Calculated properties

According to r2SCAN, TiV3Zn2C2 (space group P3m1) has a field gradient Vzz (Ti) of 3.13 ×10²¹ V/m², a field gradient's asymmetry (Ti) of 0.00, a quadrupole coupling size (Ti) of 18.7 MHz and a highest NQR line (Ti) of 4.01 MHz. According to derived from AMSET without the carriers' screening of phonons (r2SCAN's bands fitted to HSE06's, with spin-orbit coupling), and from the phonons' Boltzmann equation (r2SCAN+rVV10), Cd2SnGeP4 (space group I-4) has a peak figure of merit with holes at 300 K for the calculated lattice of 0.036.